First-principles data

We ran G0W0@r2SCAN on ilmenite-type MnVO$_{3}$ (space group P$\bar{1}$) (start: r²SCAN) and found that its exchange splitting of the conduction band minimum from G0W0 on top of r2SCAN is 0.00 eV and its VBM spin splitting from G0W0 with an r2SCAN starting point is 0.00 eV.